Computed values

Task: estimate the r²SCAN result for the (110) face of monoclinic Sr2Pt2In (C2/c, #15) (outermost layer Pt, subsurface Sr).
Answer: WF 3.10 eV

Task: estimate the r²SCAN result for the (110) face of cubic Mo3Ni20B6 (Fm-3m, #225) (no spin).
Answer: WF 4.89 eV

Q: What does r²SCAN give for the (114) face of tetragonal Mg4Rh3Au (I4/mmm, #139)?
A: The WF is 4.22 eV.

Q: What does r²SCAN give for the (110) face of half-Heusler VCoSb?
A: The WF is 4.43 eV.

Q: What does r2SCAN+rVV10 give for the (10-11) face of hexagonal Sr5Bi3 (P6_3/mcm, #193) (outermost layer Sr, subsurface Bi)?
A: The WF is 2.76 eV.

Q: What does r²SCAN give for the (211) surface of TiSb2 (I4/mcm)?
A: The WF is 4.42 eV.

Q: What does r²SCAN give for the (110) face of tetragonal Mg2FeIr5B2 (P4/mbm, #127) (outermost layer a half layer of Fe, subsurface MgIr2)?
A: The WF is 4.32 eV.

Task: estimate the r²SCAN result for the (01-15) face of rhombohedral Zr2Fe3Co (R-3m, #166).
Answer: WF 3.84 eV

Q: What does GGA-PBEsol give for the (120) face of tetragonal HfZr2Ge (P4_2/n, #86)?
A: The WF is 3.78 eV.

Q: What does r²SCAN give for a (100)-cut slab of Sc2Pt2Ga (about 8 Å thick (on the ordered crystal's own axes))?
A: The WF is 4.22 eV.

Task: estimate the r²SCAN result for the (10-1) face of monoclinic ZrFe5Si3 (P2_1/m, #11).
Answer: WF 3.66 eV

Task: estimate the r²SCAN result for the (211) face of tetragonal Nb4CuSi (P4/mcc, #124).
Answer: WF 4.23 eV

Task: estimate the r²SCAN result for the (116) face of tetragonal Y3Ni8Ge8 (I4/mmm, #139) (no spin).
Answer: WF 4.30 eV

Task: estimate the r²SCAN result for the (001) face of orthorhombic La6PtAg5 (Cmmm, #65) (outermost layer a half layer of Ag, subsurface 3 La).
Answer: WF 3.50 eV

Task: estimate the HISS result for a (100)-cut slab of Ni5Ge (about 11 Å thick, with Co for the outermost Ni) (remark: doubtful).
Answer: WF 4.05 eV

Q: What does r²SCAN give for the (01-12) face of rhombohedral Ho2Zn17 (R-3m, #166) (outermost layer a half layer of Zn, subsurface Ho)?
A: The WF is 4.14 eV.

Task: estimate the GGA-PBEsol result for the (100) surface of LaZn3Al (I4mm) (6.5 Å film).
Answer: WF 3.65 eV

Q: What does r²SCAN give for the (100) face of tetragonal Ba5SrMg4 (P4/mmm, #123) (outermost layer Sr (out of SrMg4), subsurface 5 Ba)?
A: The WF is 2.50 eV.

Task: estimate the r²SCAN result for the (100) face of orthorhombic TbZn3 (Pnma, #62) (outermost layer Zn, subsurface TbZn).
Answer: WF 3.66 eV

Q: What does r²SCAN give for the (001) face of orthorhombic ZnMnScS4 (Imma, #74) (outermost layer Mn2S4, subsurface Zn)?
A: The WF is 5.98 eV.

Task: estimate the HISS result for the (10-11) surface of Ti3Al (P63/mmc) (13.5 Å film).
Answer: WF 3.92 eV

Task: estimate the r²SCAN result for the (131) face of orthorhombic TiNbOs (Cmcm, #63).
Answer: WF 4.50 eV

Task: estimate the r²SCAN result for the (112) surface of Ta3B4 (Immm) (ending in B over TaB).
Answer: WF 4.40 eV

Q: What does r²SCAN give for the (110) face of monoclinic Sc2Cr4Al3C3 (C2/c, #15) (outermost layer CrC, subsurface Cr)?
A: The WF is 4.16 eV.